DFT results

crystal, symmetry, functional, reflectance (450 nm) [%], reflectance (550 nm) [%], reflectance (633 nm) [%], reflectance (650 nm) [%]
AgLaSi, P63mc, r²SCAN, 40, 43, 49, 51
Ca8Mg2Al, Imm2, r²SCAN, 63, 62, 66, 68